- La3CoIn in R-3c: DFT (r2SCAN) Im ε_inter at ħω = 3 eV 12, Im ε_inter at ħω = 5 eV 7.5
- Y4CoAg3 in P4/mmm: DFT (r2SCAN) Im ε_inter at ħω = 0.5 eV 58, Im ε_inter at ħω = 0.75 eV 41, Im ε_inter at ħω = 1 eV 19, Im ε_inter at ħω = 1.25 eV 12, Im ε_inter at ħω = 1.5 eV 8.3, Im ε_inter at ħω = 2 eV 8.0
- MgInSn2 in P4/mmm: DFT (r2SCAN) Im ε_inter at ħω = 0.5 eV 95, Im ε_inter at ħω = 0.75 eV 55, Im ε_inter at ħω = 1 eV 72, Im ε_inter at ħω = 1.25 eV 42, Im ε_inter at ħω = 1.5 eV 26, Im ε_inter at ħω = 2 eV 20
- Cu2AsSeS2 in Cmc21: DFT (r2SCAN) Im ε_inter at ħω = 3 eV 10, Im ε_inter at ħω = 5 eV 3.3
- La2Au4Sn3Ge in P-4m2: DFT (r2SCAN) Im ε_inter at ħω = 0.5 eV 62, Im ε_inter at ħω = 0.75 eV 42, Im ε_inter at ħω = 1 eV 30, Im ε_inter at ħω = 1.25 eV 21, Im ε_inter at ħω = 1.5 eV 22, Im ε_inter at ħω = 2 eV 21
- YBiS in P4/nmm: r2SCAN+rVV10 Im ε_inter at ħω = 0.5 eV 9.1, Im ε_inter at ħω = 0.75 eV 2.2, Im ε_inter at ħω = 1 eV 1.0, Im ε_inter at ħω = 1.25 eV 0.52, Im ε_inter at ħω = 1.5 eV 0.37, Im ε_inter at ħω = 2 eV 0.63
- La2AgAu3 in Imm2: DFT (r2SCAN) Im ε_inter at ħω = 0.5 eV 86, Im ε_inter at ħω = 0.75 eV 43, Im ε_inter at ħω = 1 eV 30, Im ε_inter at ħω = 1.25 eV 22, Im ε_inter at ħω = 1.5 eV 15, Im ε_inter at ħω = 2 eV 12
- La2Ir2In3 in C2/m: DFT (r2SCAN) Im ε_inter at ħω = 0.5 eV 43, Im ε_inter at ħω = 0.75 eV 40, Im ε_inter at ħω = 1 eV 33, Im ε_inter at ħω = 1.25 eV 22, Im ε_inter at ħω = 1.5 eV 19, Im ε_inter at ħω = 2 eV 16